Simulation summary

When Ca2MnTaO6 [P21/m] is calculated with r²SCAN+U, the Néel temperature is 35 K, the mean-field estimate of the ordering temperature is 70 K, the asymptotic Curie temperature is 50 K, the magnon band width is 16 meV, the highest magnon speed is 2.1 km/s and the minimum magnon velocity v_min is 0.50 km/s.
We ran r²SCAN+rVV10 on Cs2TcICl5 [I4mm] and found that its Néel temperature is 22 K, its mean-field estimate of the ordering temperature is 30 K, its asymptotic Curie temperature is -38 K, its magnon band width is 5.8 meV, its highest magnon speed is 4.4 km/s and its minimum magnon velocity v_min is 2.9 km/s.